Computed values

ZnCdTe2 (space group R3m) was studied in r²SCAN, where its cell volume V (hexagonal axes) equals 381.9 Å³ and its number of atoms in the cell equals 12. Sr2MnGe3 (space group Pnnm) was studied in PBE, where its unit-cell volume equals 589.2 Å³, its number of atoms in the cell equals 24 and its volume per atom equals 24.55 Å³.